Calculated properties

Task: estimate the PBEsol+DMFT at 600 K with a fixed double counting, paramagnetic result for TbMo6S8 (space group R-3) (remark: 4f levels left out; 4f moments left out).
Answer: computed paramagnetic-phase band gap from dynamical mean-field theory 0.0 eV, mass enhancement m*/m from DFT+DMFT 1.10, DMFT electronic specific heat coefficient per formula unit 15.3 mJ/(mol K²), DMFT instantaneous local magnetic moment 1.7 μ_B and DMFT local moment m_loc on long timescales 0.10 μ_B
Experiment gives it a band gap of 0 eV (Mo6PbS8 type, a metal, no gap).

Q: What does r2SCAN+DMFT at 600 K with a fixed double counting, paramagnetic give for Al5 C6 Cr1 Nb12 (space group #189) (double counting: fixed, bands: r2scan, kelvin: 600)?
A: The computed paramagnetic-phase band gap from dynamical mean-field theory is 0.0 eV, the DMFT local moment m_loc on long timescales is 1.91 μ_B and the DMFT instantaneous local magnetic moment is 2.82 μ_B.